First-principles data

Q: What does r2SCAN meta-GGA give for cubic Cr2Al3 (space group P4132)?
A: The distance to the convex hull is 91 meV per atom, the cohesive energy is 3.68 eV atom⁻¹, the electronic density of states at the Fermi level N(E_F) is 0.33 per eV per atom, the γ_band is 3.85 mJ/(mol K²) and the D_calc is 4.23 g/cc.

Q: What does r2SCAN meta-GGA give for orthorhombic Y7CoSe5 (space group Cmc21)?
A: The distance to the convex hull is 49 meV per atom, the cohesive energy is 5.12 eV atom⁻¹, the electronic density of states at the Fermi level N(E_F) is 0.40 per eV per atom, the γ_band is 12.2 mJ/(mol K²) and the D_calc is 5.54 g/cc.

Task: estimate the r2SCAN meta-GGA result for cubic ScRuPtAl (space group F-43m).
Answer: distance to the convex hull 10 meV per atom, cohesive energy 5.93 eV atom⁻¹, electronic density of states at the Fermi level N(E_F) 0.08 per eV per atom, γ_band 0.76 mJ/(mol K²), D_calc 10.13 g/cc and ΔH_f (incl. SOC) -1.023 eV atom⁻¹

Q: What does r2SCAN meta-GGA give for tetragonal Mg2Ni2PtZn5 (space group P4/mbm)?
A: The distance to the convex hull is 87 meV per atom, the cohesive energy is 2.88 eV atom⁻¹, the electronic density of states at the Fermi level N(E_F) is 0.29 per eV per atom, the γ_band is 6.9 mJ/(mol K²), the D_calc is 8.01 g/cc and the ΔH_f (incl. SOC) is -0.299 eV atom⁻¹.

Q: What does r2SCAN+rVV10 give for GeTeSe (space group Pmm2)?
A: The distance to the convex hull is 71 meV per atom, the cohesive energy is 3.19 eV atom⁻¹, the electronic density of states at the Fermi level N(E_F) is 0.28 per eV per atom, the γ_band is 1.95 mJ/(mol K²), the D_calc is 5.41 g/cc and the ΔH_f (incl. SOC) is -0.103 eV atom⁻¹.
In the lab, GeTeSe (α) shows a density of 5.6 g/cm³.

Q: What does r2SCAN meta-GGA give for monoclinic Pd6Cu2Sn (space group C2/m)?
A: The distance to the convex hull is 36 meV per atom, the cohesive energy is 4.21 eV atom⁻¹, the electronic density of states at the Fermi level N(E_F) is 0.40 per eV per atom, the γ_band is 8.46 mJ/(mol K²), the D_calc is 11.07 g/cc and the ΔH_f (incl. SOC) is -0.245 eV atom⁻¹.

Q: What does r2SCAN meta-GGA give for ZrTaP (space group Pnma)?
A: The distance to the convex hull is 0.0 meV per atom, the cohesive energy is 6.81 eV atom⁻¹, the electronic density of states at the Fermi level N(E_F) is 0.45 per eV per atom, the γ_band is 3.15 mJ/(mol K²), the D_calc is 9.90 g/cc and the ΔH_f (incl. SOC) is -1.134 eV atom⁻¹.

Task: estimate the r2SCAN+rVV10 result for CaInBi2 (space group P4/mmm).
Answer: distance to the convex hull 64 meV per atom, cohesive energy 2.94 eV atom⁻¹, electronic density of states at the Fermi level N(E_F) 0.40 per eV per atom, γ_band 3.72 mJ/(mol K²), D_calc 8.24 g/cc and ΔH_f (incl. SOC) -0.460 eV atom⁻¹